| Formula | Symmetry | Functional | Result |
|---|---|---|---|
| Pt3Co3Ti2 | Pmmm | r2SCAN + SOC | magnetocrystalline anisotropy energy per unit volume 1.58 MJ/m³; magneto-crystalline anisotropy energy E_MCA 0.35 meV per magnetic atom; anisotropy field B_a 14 T; hardness parameter κ 4.83; theoretical (BH)_max 17 kJ/m³; μ₀M_spin 0.29 T |
| Ag3CrP2O8 | C2/m | r2SCAN + SOC | magnetocrystalline anisotropy energy per unit volume 0.035 MJ/m³; magneto-crystalline anisotropy energy E_MCA 0.036 meV per magnetic atom |